{"formula": "Ba2Pd", "sg": "P42/mnm, #136", "xc": "DFT-r2SCAN", "ratio of the second-greatest to the greatest of the three principal plasma energies": 1, "share of sunlight that a flat surface absorbs [%]": 50, "transmittance of daylight through a film 10 nm thick [%]": 58, "plasmonic quality −ε1/ε2 at 633 nm": 0.77, "reflectance at 633 nm [%]": 59, "contrast of the reflectance between polarisations at 633 nm [points]": 11}
{"formula": "LiNiO2", "sg": "C2/m", "xc": "DFT-r2SCAN", "remark": "only rough, in a semimetal", "ratio of the second-greatest to the greatest of the three principal plasma energies": 0.84}
{"formula": "Zr5C4Cl2", "sg": "P-3m1", "xc": "DFT-r2SCAN", "ratio of the second-greatest to the greatest of the three principal plasma energies": 1, "share of sunlight that a flat surface absorbs [%]": 57, "transmittance of daylight through a film 200 nm thick [%]": 1, "plasmonic quality −ε1/ε2 at 555 nm": 0.00, "reflectance at 555 nm [%]": 31, "contrast of the reflectance between polarisations at 555 nm [points]": 4}
{"formula": "Y2SbSe", "sg": "Pmmn", "xc": "DFT-r2SCAN", "ratio of the second-greatest to the greatest of the three principal plasma energies": 0.94, "share of sunlight that a flat surface absorbs [%]": 57, "transmittance of daylight through a film 10 nm thick [%]": 56, "plasmonic quality −ε1/ε2 at 633 nm": 0.00, "reflectance at 633 nm [%]": 23, "contrast of the reflectance between polarisations at 633 nm [points]": 2}